Calculated properties

When the monoclinic Nb2Ca2O7(001) surface (terminated by CaO over O, from the bulk band edges) is calculated with HSE06, the conduction band minimum below the vacuum level is 2.7 eV.
When Zr4AsSe5 (C2/m, #12) ((001) plane strained biaxially by -1.2%) is calculated with r²SCAN, the mean density of states in a window of roughly ±0.2 eV centred on E_F is 0.390 states/eV per atom, the strain-induced change in total energy is 3.328 meV/atom and the mean biaxial stress (tension positive) is -1.898 GPa.
When Rb4In2S5 (P-1) is calculated with r2SCAN+rVV10, the formation energy relative to the convex hull is 1 meV/atom, the cohesive energy per atom is 3.42 eV per atom and the ρ_calc is 3.55 g cm⁻³.
We ran r²SCAN on the (010) surface of SmCrB4 (Pbam) (ending in 2 B over Sm) and found that its γ_surf is 2.8 J m⁻².
When Co2V2O11Se2 (P21/m, #11) is calculated with r2SCAN+U and HSE06, the strongest infrared line wavenumber is 527 cm⁻¹, the integrated molar absorption coefficient of the strongest IR band is 2940 km/mol, the total integrated IR intensity is 13514 km/mol and the highest polar longitudinal optical phonon frequency is 986 cm⁻¹.
When AgCuBrCl3 (P1, #1) is calculated with SevenNet-0 (machine-learned potential) (remark: doubtful: it includes the strain energy of another functional's geometry), the enthalpy of formation is -0.4 eV per atom.
We ran r²SCAN on Mg2ScO5B (Pbam, #55) and found that its volume per atom is 10 Å3/atom.
When the Ga0.6875In0.3125As–Ga0.875In0.125As heterointerface on a (001) GaAs substrate is calculated with HSE06 + spin-orbit coupling, the conduction band lineup (second layer measured from the first layer) is 0.140 eV, the valence band lineup (first layer measured from the second layer) is 0.0709 eV, the calculated E_g(first layer) is 0.878 eV and the calculated E_g(second layer) is 1.09 eV.
When the (10-10) surface of UB2 (P6/mmm) is calculated with r²SCAN, the γ_surf is 2.9 J m⁻².
We ran r2SCAN+rVV10 on KTlPu2Cl8 (P2/m) and found that its N_V (300 K) is 2.9e+20 cm⁻³, its energy offset ΔE to the next same-spin valence band is 0.00 eV and its energy separation between the spin-up and spin-down valence-band maxima is 1.03 eV.
We ran PBE0 on a Ca–vacancy defect pair (Ca_Y–Va_Y) in cubic Y2O3 (remark: Ca_Y–v_Y(-4) may not be converged) and found that its pair binding energy ((Ca_Y-Va_Y) (q = -4) formed from Ca_Y (q = -1) + Va_Y (q = -3), positive if bound) is -0.94 eV.
When Th3In5 (Cmcm) is calculated with r²SCAN, the enthalpy of formation is -0.5 eV per atom.
We ran r²SCAN on WScB2 (P2/c, #13) and found that its imaginary part of the dielectric constant due to interband transitions at 0.5 eV is 48, its imaginary part of the dielectric constant due to interband transitions at 0.75 eV is 28, its imaginary part of the dielectric constant due to interband transitions at 1 eV is 22, its imaginary part of the dielectric constant due to interband transitions at 1.25 eV is 22, its imaginary part of the dielectric constant due to interband transitions at 1.5 eV is 19 and its imaginary part of the dielectric constant due to interband transitions at 2 eV is 19.
We ran r²SCAN on Ir2O5 (C2/c, #15) and found that its Fermi-level density of states is 0.40 per eV per atom.
We ran r²SCAN on Al4Co5Mn (P4/mmm, #123) and found that its average energy of a set of vacancies is 1.61 eV.
When VAlB (Cmcm) is calculated with LDA, the volume per atom is 11 Å3/atom.
We ran r2SCAN+rVV10 on PbCsBrCl2 (P4/mbm, #127) and found that its occupation n_5p per Cs atom is 6.0, its occupied Cs 5p band centre relative to the VBM is -7.74 eV, its occupation n_6s per Pb atom is 2.0, its occupied Pb 6s band centre relative to the VBM is -6.83 eV, its occupation n_6p per Pb atom is 1.3 and its occupation n_4p per Br atom is 5.5.
We ran r2SCAN+rVV10 on ScCdRbSe3 (P21/m, #11) and found that its occupied Se 4p band centre relative to the VBM is -1.85 eV.
We ran r2SCAN+rVV10 on C10H16CuIN4S2 (C2/c, #15) and found that its formation energy relative to the convex hull is 179 meV/atom, its cohesive energy per atom is 4.38 eV per atom, its ρ_calc is 1.97 g cm⁻³ and its formation energy per atom including spin-orbit coupling is -0.101 eV per atom.
When Ca2Cr2O5 (Ima2) (at 300 K) is calculated with r2SCAN+U, the frequency ω at which the normalized cumulative κ_L of 100 nm grains reaches 50% is 100 cm⁻¹ and the frequency ω at which the normalized cumulative κ_L of 100 nm grains reaches 90% is 376 cm⁻¹.
When HgGaTeI (P3m1) is calculated with HSE06+D3(BJ), the calculated bandgap energy is 1.5 eV.
We ran r²SCAN on TaLi5O5 (C2/m, #12) and found that its strongest infrared line wavenumber is 346 cm⁻¹, its integrated molar absorption coefficient of the strongest IR band is 1695 km/mol, its total integrated IR intensity is 8902 km/mol and its highest polar longitudinal optical phonon frequency is 828 cm⁻¹.
When BaV6O11 (Cmcm) is calculated with r2SCAN+U, the energy separation between the spin-up and spin-down valence band maxima is 2.27 eV and the opposite-spin conduction band edge above the CBM is 0.75 eV.
We ran r²SCAN on VHfMgN3 (P21/m, #11) and found that its ρ_calc is 7.94 g cm⁻³, its energy above the convex hull of competing phases is 59 meV/atom, its cohesive energy per atom is 6.03 eV per atom and its DOS(E_F) is 0.16 per eV per atom.
We ran r2SCAN shifted to the HSE06 gap on Na3VOS3 (Cmc21) and found that its refractive index along the a axis at 589 nm is 2.45, its b-axis refractive index at 589 nm is 2.40 and its refractive index at 589 nm for light polarized along c is 2.04.
We ran r²SCAN on CrMnPt4Al2 (P4mm) and found that its magnetization M is 0.0 Bohr magnetons per atom.
We ran r²SCAN on ZnNa2GeO4 (Pc, #7) and found that its G-modulus is 30 GPa and its tensile modulus is 79 GPa.
We ran r²SCAN on MnMg2CaH8 (P-3m1, #164) and found that its V_zz at the Ca nucleus is -1.42 ×10²¹ V/m², its Ca quadrupolar asymmetry parameter η_Q is 0.00, its modulus of the calcium nuclear quadrupole coupling e²Qq/h is 1.40 MHz, its max. NQR freq. (Ca) is 0.300 MHz, its V_zz at the Mg nucleus is -0.68 ×10²¹ V/m² and its Mg quadrupolar asymmetry parameter η_Q is 0.00.
We ran r2SCAN+rVV10 on NbCsBr3Cl3 (R3m, #160) and found that its V_zz at the Cs nucleus is -0.92 ×10²¹ V/m², its Cs quadrupolar asymmetry parameter η_Q is 0.00, its modulus of the cesium nuclear quadrupole coupling e²Qq/h is 0.076 MHz, its max. NQR freq. (Cs) is 0.016 MHz, its V_zz at the Nb nucleus is -0.112 ×10²¹ V/m² and its Nb quadrupolar asymmetry parameter η_Q is 0.00.
When NaTlB2Cl8 (R-3) is calculated with r2SCAN+rVV10, the calculated E_g (direct) is 5.91 eV and the calculated E_g (with SOC) is 5.15 eV.
We ran r2SCAN+D3(BJ) on ZrCuI6 (C2, #5) and found that its lattice constant a is 7.198 Å, its b is 12.80 Å and its unit cell dimension c is 6.911 Å.
When MnCd2Cs3F9 (P-3m1, #164) is calculated with r2SCAN+U, the electron DOS effective mass is 0.47 m_e, the effective density of states in the conduction band at room temperature is 8.2e+18 cm⁻³, the CB1–CB2 separation within the CBM spin channel is 1.55 eV, the hole mass is 2.9 m_e, the effective hole mass for density of states calculations is 4.3 m_e and the N_V (300 K) is 2.2e+20 cm⁻³.